{"compound": "cubic AlCo₄U", "space_group": "F4̄3m, cubic", "method": "r²SCAN", "density of states within about 0.2 eV of the Fermi level [states/eV per atom]": 1.246}
{"compound": "tetragonal Ge₂HgNiY", "space_group": "I4̄m2, tetragonal", "method": "r²SCAN", "density of states within about 0.2 eV of the Fermi level [states/eV per atom]": 0.244}
{"compound": "orthorhombic Ga₂In₃N₃Sb₂", "space_group": "Imm2, orthorhombic", "method": "GGA-PBEsol", "density of states within about 0.2 eV of the Fermi level [states/eV per atom]": 0.191}
{"compound": "cubic AgPd₂Zn", "space_group": "Fm3̄m, cubic", "method": "OFR2", "density of states within about 0.2 eV of the Fermi level [states/eV per atom]": 0.191, "mean Fermi velocity [10⁵ m/s]": 9.369}
{"compound": "B20 CrGe", "space_group": "P213", "system": "-2% biaxial strain in the (001) plane", "method": "GGA-PBEsol", "density of states within about 0.2 eV of the Fermi level [states/eV per atom]": 0.958, "spin polarisation near the Fermi level [%]": 26.95, "largest spin moment on one atom [μB]": 0.715, "energy relative to the unstrained cell [meV/atom]": 12.34, "mean in-plane stress, positive in tension [GPa]": -7.617}
{"compound": "CoNi3", "space_group": "R-3m", "system": "(10-10) surface, 4.2 Å film", "method": "HSE", "remark": "doubtful: the cells may be in different spin or electronic states, so their differences needn't come from the stated change", "density of states within about 0.2 eV of the Fermi level [states/eV per atom]": 0.266, "spin polarisation near the Fermi level [%]": -15.54, "largest spin moment on one atom [μB]": 2.159}
{"compound": "SrPuO4", "space_group": "R-3m", "system": "(11-20) surface, 5.8 Å film", "method": "LDA+U", "remark": "doubtful", "density of states within about 0.2 eV of the Fermi level [states/eV per atom]": 0.677, "spin polarisation near the Fermi level [%]": 42.06}
{"compound": "orthorhombic MoTa", "space_group": "Cmme, orthorhombic", "method": "r²SCAN", "density of states within about 0.2 eV of the Fermi level [states/eV per atom]": 0.665, "mean Fermi velocity [10⁵ m/s]": 6.105, "Drude plasma energy (mean over directions) [eV]": 7.351, "resistivity times mean free path, ρλ (mean over directions) [10⁻¹⁶ Ω m²]": 6.909}
{"compound": "hexagonal Al₃Au₂Hf₃Ir", "space_group": "P6̄2m, hexagonal", "system": "at 12 GPa", "method": "LAK", "density of states within about 0.2 eV of the Fermi level [states/eV per atom]": 0.390}
{"compound": "monoclinic SeTeZr", "space_group": "C2/m, monoclinic", "system": "uniaxial [010] strain of -1.6%", "method": "rev-vdW-DF2", "density of states within about 0.2 eV of the Fermi level [states/eV per atom]": 0.203, "energy relative to the unstrained cell [meV/atom]": 1.734, "uniaxial stress, positive in tension [GPa]": -1.167}
{"compound": "tetragonal CoNZn₃", "space_group": "P4/mmm, tetragonal", "system": "uniaxial [001] strain of -2%", "method": "LAK", "density of states within about 0.2 eV of the Fermi level [states/eV per atom]": 0.241, "spin polarisation near the Fermi level [%]": -14.85, "largest spin moment on one atom [μB]": 1.074}
{"compound": "tetragonal Ba₂CaSr", "space_group": "P4mm, tetragonal", "system": "(110)-oriented surface, 10.1 Å slab", "method": "HSE", "density of states within about 0.2 eV of the Fermi level [states/eV per atom]": 1.137}